DFT results

Within r2SCAN meta-GGA, tetragonal Cu-Ag compound Cu$_{3}$Ag in I4/mmm is found to have an average volume per atom of 12.9 Å3/atom.
Hole transport in rhombohedral RbScS$_{2}$ (rubidium scandium sulfide) in R-3m was studied in HSE06 + spin-orbit coupling, where its S at carrier concentration 1e+18 cm⁻³ and T = 600 K equals 634 μV/K, its S at carrier concentration 1e+19 cm⁻³ and T = 600 K equals 437 μV/K, its S at carrier concentration 1e+20 cm⁻³ and T = 600 K equals 247 μV/K and its S at carrier concentration 1e+21 cm⁻³ and T = 600 K equals 80 μV/K.
Within HSE06 + spin-orbit coupling, MgSe/Hg0.5625Zn0.4375Se on InP(001) is found to have a barrier height for electrons going from the first layer to the second layer of -1.657 eV, a barrier height for holes going from the first layer to the second layer of -1.177 eV, a calculated band gap of the first layer of 3.524 eV and a calculated band gap of the second layer of 0.690 eV.
Y2BiNpO8 in Cmmm was studied in r2SCAN meta-GGA, where its E above hull equals 81 meV atom⁻¹, its atomization energy per atom equals 6.01 eV/atom, its theoretical density equals 7.02 g/cm3 and its formation energy with SOC equals -2.860 eV/atom.